Calculated properties

Task: estimate the r2SCAN+U result for Al$_3$VO$_6$ (Pc).
Answer: density ρ 4.23 g/cm^3 and decomposition energy (negative if stable) 34 meV/atom

Q: What does DFT (r2SCAN) give for CuMgMo2N3 (P1)?
A: The density ρ is 7.39 g/cm^3, the decomposition energy (negative if stable) is 91 meV/atom, the cohesive energy is 5.14 eV/atom and the total DOS at the Fermi energy is 0.17 per eV per atom.

Q: What does DFT (r2SCAN) give for BaRhSn$_4$ (Cmcm)?
A: The density ρ is 7.59 g/cm^3, the decomposition energy (negative if stable) is 40 meV/atom, the cohesive energy is 3.90 eV/atom and the total DOS at the Fermi energy is 0.41 per eV per atom.

Q: What does r2SCAN+rVV10 give for hexagonal Bi2Ge2Te5 (P-3m1)?
A: The density ρ is 7.14 g/cm^3, the decomposition energy (negative if stable) is 35 meV/atom and the cohesive energy is 3.01 eV/atom.
Measurements on it find a density of 7.244 g/cm³ (trigonal, calculated from lattice parameters).